{"compound": "monoclinic Ca4Pd2Ag5", "space_group": "P2/m", "method": "r2SCAN", "states at the Fermi level per eV per atom of its element (Ca 3d)": 0.30, "states at the Fermi level per eV per atom of its element (Pd 4d)": 0.12, "states at the Fermi level per eV per atom of its element (Ag 4d)": 0.028}
{"compound": "monoclinic yttrium chromate(V) (YCrO4)", "space_group": "P21/c", "method": "r2SCAN+U", "mean electron mass [m_e]": 5.10}